## tetragonal BeGeSb2 (space group I-42d), Cl interstitial (Cl(i))
the study of a defect (r2SCAN+rVV10, against HSE06's band edges) results
defect's formation energy in mid-gap, under the growth that favours it: 3.60 eV
interstitial's formation energy in mid-gap, from its element: 1.04 eV